DFT results

Ru2Cu3 (P2/m, monoclinic) by DFT-r2SCAN -> volume of the conventional unit cell 988.8 Å³, number of atoms in the cell 80, volume per atom 12.36 Å³
Ga4OSe4 (Cm, monoclinic) by DFT-r2SCAN -> volume of the unit cell 435.2 Å³, number of formula units Z 2
Sm2VO4(PO4) (C2/m, monoclinic) by DFT-r2SCAN -> unit cell volume (48 atoms) 640.8 Å³
Lu2BiSbO8 (C2, monoclinic) by DFT-PBEsol -> volume of the conventional unit cell 294.6 Å³, number of formula units Z 2, volume per atom 12.27 Å³